SbI3Cl6 in Pmmn, orthorhombic was studied in HSEsol, where its cell volume (Z = 2) equals 983.0 Å³.
Within PBE, Cu2CdGeO4 in P-3m1 is found to have a cell volume of 110.6 Å³, a number of formula units Z of 1 and a volume per atom of 13.82 Å³.
Within PBE, stannite copper manganese tin sulfide is found to have a cell volume of 337.3 Å³ and a number of formula units Z of 2.
Within r2SCAN, UPu4S10 in I4/m, tetragonal is found to have a cell volume of 679.5 Å³ and a number of formula units Z of 2.
LaZrGe in Fmmm, orthorhombic was studied in HSE06, where its cell volume equals 612.7 Å³ and its number of formula units Z equals 8.
Within PBEsol, Y2CoInGa in Cm, monoclinic is found to have a cell volume of 422.7 Å³ and a number of formula units Z of 4.
HfZrAlN3 in P3m1, trigonal was studied in r2SCAN, where its cell volume equals 64.47 Å³ and its number of atoms in the cell equals 6.
Within r²SCAN+rVV10, CeSn2I8 in C2/m, monoclinic is found to have a cell volume of 952.8 Å³ and a number of formula units Z of 2.
cinnabar mercury telluride in P3121, trigonal was studied in r2SCAN, where its cell volume equals 196.6 Å³ and its number of atoms in the cell equals 6.
Within PET-OMat-S (machine-learned potential), YSc2B3N6 in C2, monoclinic is found to have a cell volume (Z = 2) of 320.1 Å³.
Within r²SCAN+D3(BJ)-ATM+SOC, Ag3Zn2Al in Cmmm is found to have a cell volume (Z = 2) of 185.5 Å³ and a volume per atom of 15.46 Å³.
Within r2SCAN, BaAl2Ti2O8 in P-3 is found to have a cell volume (Z = 1) of 212.8 Å³.